Simulation summary

compound; symmetry; theory; result
cubic LiIrZn2; Fm-3m, no. 225; MACE-MPA-0 (machine-learned potential); volume of the unit cell (16 atoms) 222.4 Å³
tetragonal YZn5Sb; P4/mmm, no. 123; PBEsol; cell volume V (7 atoms) 136.7 Å³